Q: What does r²SCAN+rVV10 give for Ra2GeS4 (space group No. 62)?
A: The bulk modulus K is 38 GPa.

Q: What does DFT-r2SCAN give for Rb2HfF6 (space group No. 164)?
A: The mass per unit volume is 4.99 g/cm3, the energy above the lowest-energy combination of other phases is -20 meV/atom and the cohesive energy is 5.16 eV/atom.

Task: estimate the DFT-r2SCAN result for La7Pd3 (space group No. 186).
Answer: principal component of the electric field gradient at the palladium site 11.1 ×10²¹ V/m², EFG asymmetry (Pd) 0.78, magnitude of the Pd quadrupole coupling constant 177 MHz and Pd NQR frequency ν_NQR (highest line) 48.6 MHz

Q: What does DFT-PBEsol give for SrCaPd2Si2 (space group No. 99)?
A: The mass per unit volume is 5.195 g/cm3, the mean NN distance is 2.693 Å, the unit-cell parameter a is 4.283 Å, the c-axis length is 6.911 Å and the average of the 4 shortest interatomic distances from the Pd site is 2.476 Å.

Task: estimate the r²SCAN+D4 result for MgHg2Zn3Te6 (space group No. 156) (remark: doubtful: it includes the strain energy of another functional's geometry).
Answer: E_f -0.48 eV/atom

Q: What does DFT-r2SCAN give for Sr2ScAlO5 (space group Cmc21)?
A: The scandium 3d occupation number per atom is 1.3, the centroid of the occupied Sc 3d PDOS (E_VBM = 0) is -1.76 eV, the aluminum 3p occupation number per atom is 0.7, the centroid of the occupied Al 3p PDOS (E_VBM = 0) is -3.07 eV, the oxygen 2p occupation number per atom is 5.2 and the centroid of the occupied O 2p PDOS (E_VBM = 0) is -1.52 eV.

Q: What does PET-OMat-S (machine-learned potential) give for Hg2Zn4S5Se (space group No. 160) (-1% equibiaxial strain in (0001))?
A: The lowest optical phonon frequency at Γ (imaginary shown as negative) is 22.98 1/cm.

Q: What does DFT-r2SCAN give for amorphous iron-cobalt-yttrium-boron (39 at.% Fe, 21 at.% Co, 15 at.% Y and 25 at.% B) (remark: a learned potential made the glass)?
A: The specific heat capacity in the harmonic approximation at 500 K is 0.462 J g⁻¹ K⁻¹ and the specific heat capacity in the harmonic approximation at 600 K is 0.471 J g⁻¹ K⁻¹.

Task: estimate the DFT-r2SCAN result for RuAsPo (space group No. 14).
Answer: average partial charge on ruthenium by Bader partitioning -0.07 e, average partial charge on arsenic by Bader partitioning -0.09 e and average partial charge on polonium by Bader partitioning 0.16 e

Task: estimate the r²SCAN+U shifted to the HSE06 gap result for AcMn2SnO6 (space group No. 1).
Answer: calculated onset–gap separation (E_onset − E_gap) 0.11 eV, photon energy at which the direct absorption coefficient reaches 10 μm⁻¹ 2.73 eV, direct absorption coefficient at 589 nm 0.00 per μm and η_max of an ideal 0.5 μm thick solar cell (direct transitions only) 8.1 %

Task: estimate the rVV10 result for SbNTe (space group P21/c) (+3% biaxial strain in the (001) plane).
Answer: unit-cell parameter a 9.024 Å, lattice parameter b 4.937 Å, c-axis length 9.781 Å, mass per unit volume 4.059 g/cm3, mean NN distance 2.242 Å and shortest center-to-vertex distance in the Te coordination polyhedron 2.809 Å

Q: What does DFT-r2SCAN give for CrOSe (space group No. 12)?
A: The C44 is 49.3 GPa, the C55 is 58.1 GPa, the C66 is 26.6 GPa, the C15 is 12.6 GPa, the C25 is -2.7 GPa and the C35 is -30.2 GPa.